DFT results

With r2SCAN, we obtain for TiMo4Cr in C2/m a total magnetic moment per formula unit of 0.00 μB. With PBEsol+U, we obtain for grattarolaite (Fe3PO7) in R3m (remark: not the ground state) a magnetic moment of 15.00 μB/formula unit.